r2SCAN gives Ba8Pt4Sc3O18 in Pm-3m a cell volume per atom of 16.6 A^3/atom.
PBEsol gives CsNaMgSe2 in I-4m2 a cell volume per atom of 29.7 A^3/atom.